## scheelite-type silver perrhenate
r2SCAN meta-GGA results
conventional cell volume (24 atoms): 332.4 Å³

## Sn₂CuPt [No. 58]
PET-OMAD-S (machine-learned potential) results
volume of the conventional unit cell: 153.3 Å³
number of atoms in the cell: 8